First-principles data

Formula & Space group & Case & Functional & Remark & Result \\
\hline
HfZrO4 & Pc & Sc on Hf's site next to Si on Hf's site, an ordered alloy & HSE06 & the host may rearrange around Sc_Hf–Si_Hf(+1); the host may rearrange around Sc_Hf(+1) & binding energy (positive if they attract) (Fermi level at the host's own trapped hole's level) -0.03 eV \\
monoclinic hafnium dioxide & P2_1/c & Ba dopant on a Hf site neighboring a N dopant on an O site & HSE06 & - & binding energy (positive if they attract) (Ba_Hf(-2) + N_O(+1) → Ba_Hf–N_O(-1)) 2.09 eV; binding energy (positive if they attract) (Ba_Hf(-2) + N_O(-1) → Ba_Hf–N_O(-3)) -0.87 eV \\
monoclinic zirconium oxide & - & C dopant on an O site neighboring a Si dopant on a Zr site & PBE0 & - & binding energy (positive if they attract) (C_O(+3) + Si_Zr(0) → C_O–Si_Zr(+3)) 2.80 eV; binding energy (positive if they attract) (C_O(+2) + Si_Zr(0) → C_O–Si_Zr(+2)) 3.05 eV; binding energy (positive if they attract) (C_O(-2) + Si_Zr(0) → C_O–Si_Zr(-2)) 0.98 eV \\
monoclinic IGZO & P2/m & Ga antisite on the Zn site neighboring a Zn vacancy, chemically ordered alloy & PBE0 & - & binding energy (positive if they attract) (Ga_Zn(+1) + v_Zn(-2) → Ga_Zn–v_Zn(-1)) 0.89 eV \\